DFT results

Formula & Symmetry & Method & Result \\
\hline
intermetallic MgAuZn2 & I4/mmm, #139 & PET-MAD-S 1.6 (machine-learned potential) & unit cell volume (Z = 2) 126.4 Å³; volume per atom 15.81 Å³ \\
Ti5MoRh4 & P4/mmm & DFT (r2SCAN) & unit cell volume 149.2 Å³; number of formula units Z 1 \\